First-principles data

Within r2SCAN+rVV10, non-crystalline Sb17Si21Te62 (remark: a learned potential made the glass) is found to have a density of 4.916 g/cm³, a Young's modulus of 16.703 GPa, a mean coordination of 2.617, a mean bond length of 2.659 Å and a formation energy of 0.015 eV/atom.
orthorhombic bismuth tantalate was studied in DFT (r2SCAN), where its mean linear thermal expansion at 300 K equals 3.4 ppm/K, its mean linear thermal expansion from 300 to 1000 K equals 4.2 ppm/K, its fully quasi harmonic thermal expansion at 300 K equals 3.4 ppm/K, its mean Gruneisen parameter at 300 K equals 0.44, its thermal pressure at 300 K equals 1.0 MPa/K and its zero point swelling equals 0.39 % of volume.